First-principles data

IrZnIn in Pmmm
functional: r²SCAN
mass density: 10.85 g/cm³
decomposition energy (negative if stable): 10 meV atom⁻¹
cohesion energy: 3.93 eV per atom
DOS(E$_F$): 0.27 per eV per atom

glassy Se-Sb (16 at.% Sb, balance Se)
functional: r2SCAN+rVV10
remark: a learned potential made the glass
ρ: 4.660 g/cm³
E-modulus: 14.7 GPa
mean coordination: 2.22
average bond length: 2.493 Å
energy of formation: -0.000226 eV per atom

B2 RhBe
functional: r²SCAN
mass density: 8.80 g/cm³
decomposition energy (negative if stable): -59 meV atom⁻¹
cohesion energy: 5.25 eV per atom
DOS(E$_F$): 0.62 per eV per atom
measured: density = 9.036 g/cm³ (X-ray density)

Mg$_2$CrNb$_2$O$_8$ in P2$_1$/c, No. 14
functional: r2SCAN+U
mass density: 4.73 g/cm³
decomposition energy (negative if stable): 91 meV atom⁻¹

amorphous B40Mo31W19Si10
functional: r²SCAN
remark: a learned potential made the glass
ρ: 10.13 g/cm³
energy of formation: -0.0410 eV per atom

glassy ITZO (Zn:Sn:In = 71:22:7)
functional: r2SCAN+rVV10
remark: a learned potential made the glass
ρ: 5.968 g/cm³
E-modulus: 103.210 GPa
average cation coordination number: 4.674
average bond length: 2.023 Å
energy of formation: -1.621 eV per atom

ScS in P6$_3$/mmc, No. 194
functional: r2SCAN+rVV10
mass density: 3.58 g/cm³
cohesion energy: 5.75 eV per atom
DOS(E$_F$): 0.538 per eV per atom
measured: ScS (Fm-3m): density = 3.59 g/cm³ (pycnometry)

Y$_2$Zn$_2$O$_5$ in Pbcn, No. 60
functional: r²SCAN
mass density: 5.34 g/cm³
decomposition energy (negative if stable): 85 meV atom⁻¹
cohesion energy: 5.61 eV per atom

Rb$_3$In$_2$Sb$_3$ in Cmcm, No. 63
functional: r2SCAN+rVV10
mass density: 4.83 g/cm³
decomposition energy (negative if stable): 23 meV atom⁻¹
cohesion energy: 2.52 eV per atom

NiMn2O4 in P4122
functional: r2SCAN+U
mass density: 5.21 g/cm³
decomposition energy (negative if stable): -10 meV atom⁻¹

NaLaMg$_4$Zn$_{12}$N$_{12}$ in P312, No. 149
functional: r2SCANh
mass density: 5.84 g/cm³
decomposition energy (negative if stable): 36 meV atom⁻¹

ordered IrAs$_{0.5}$P$_{1.5}$ in P2$_1$, No. 4
functional: r2SCAN+rVV10
mass density: 9.70 g/cm³
cohesion energy: 5.57 eV per atom